Calculations on Cu2SiSe3 in Cc with r2SCAN yield a magnetic moment of 0.00 μB per formula unit.
With r2SCAN, we obtain for Mg₆HfO₈ in Fm3̄m a magnetic moment of 0.00 μB per formula unit.
Calculations on In3VO6 in R-3 with r²SCANh (remark: the magnetic order is undecided) yield a magnetic moment of 0.00 μB per formula unit.
Calculations on Ti₂CoPd₃Ge₃ in Amm2 with optB88-vdW (remark: another spin order may be lower) yield a magnetic moment of 1.96 μB per formula unit.
With HSE06, we obtain for ZnBeSi2N4 in P21 a magnetic moment of 0.00 μB per formula unit.
With r2SCAN, we obtain for NaLi₂Ni₂O₄ in C2/m (remark: the magnetic order is undecided) a magnetic moment of 1.00 μB per formula unit.
With r²SCAN+U, we obtain for MgCoSi₂O₆ in C2/c a magnetic moment of 0.00 μB per formula unit.
With r2SCAN, we obtain for Ho₅SiSe₅ in C2/m (remark: 4f moments left out) a magnetic moment of 0.00 μB per formula unit.
With PBEsol, we obtain for CeNiAl₂ in Cmcm a magnetic moment of 0.49 μB per formula unit.
Calculations on GdAsO4 in I41/a with r2SCAN yield a magnetic moment of 0.00 μB per formula unit.
With r²SCAN+U, we obtain for KU2O6 in I4/mmm (remark: the magnetic order is undecided) a magnetic moment of 1.00 μB per formula unit.
With LDA, we obtain for LiVNBr in P6̄m2 a magnetic moment of 0.36 μB per formula unit.
Calculations on PbHgMoO₅ in C2/c with r2SCAN yield a magnetic moment of 0.00 μB per formula unit.
With r²SCAN+U, we obtain for Li₂FeO₃ in C2/c a magnetic moment of 0.00 μB per formula unit.
Calculations on Mn₂FeCoP₂ in Pmc2₁ with r2SCAN yield a magnetic moment of 0.00 μB per formula unit.
With r2SCAN, we obtain for NbPtGe in P6̄2m a magnetic moment of 0.00 μB per formula unit.
Calculations on Bi₄Cu₃V₂O₁₄ in P1̄ with r²SCAN+U yield a magnetic moment of 0.00 μB per formula unit.
With HSE06, we obtain for LaFe₂Ge in R3̄m (remark: another spin order may be lower) a magnetic moment of 4.84 μB per formula unit.
Calculations on YFeB₂O₆ in R3̄ with LDA (remark: not the ground state) yield a magnetic moment of 5.0 μB per formula unit.
Calculations on BaY₂Ni₂O₇ in I4/mmm with PBE+U (remark: another spin order may be lower) yield a magnetic moment of 2.00 μB per formula unit.
With r2SCAN, we obtain for Y₂ScMg₄Ir₃ in P4/mbm a magnetic moment of 0.00 μB per formula unit.
With r²SCAN+D4, we obtain for AsF₃ in P31c a magnetic moment of 0.00 μB per formula unit.
Calculations on KMnGaAs₂ in I4̄m2 with r2SCAN yield a magnetic moment of 0.00 μB per formula unit.
Calculations on PaPt₃Ge in I4mm with r2SCAN yield a magnetic moment of 0.55 μB per formula unit.
With r²SCAN+rVV10, we obtain for AgTcCl₄ in P1̄ a magnetic moment of 0.00 μB per formula unit.
With r2SCAN, we obtain for LaFeN₃ in P2₁/m a magnetic moment of 0.00 μB per formula unit.
With HSE06, we obtain for ilmenite-type MnSnO₃ in R3̄ (remark: not the ground state) a magnetic moment of 5.0 μB per formula unit.
With r²SCAN+rVV10, we obtain for Tl₃La₂CeTe₆ in C2/m a magnetic moment of 1.00 μB per formula unit.
With r²SCAN+rVV10, we obtain for VTcBr₆ in R3 a magnetic moment of 0.00 μB per formula unit.
With r²SCAN+rVV10, we obtain for HfMo2O8 in P-3m1 a magnetic moment of 0.00 μB per formula unit.
With PBEsol, we obtain for ZrVSe4 in P21 (remark: another spin order may be lower) a magnetic moment of 1.02 μB per formula unit.
Calculations on MnZnSi in P4/nmm with LDA (remark: not the ground state) yield a magnetic moment of 1.59 μB per formula unit.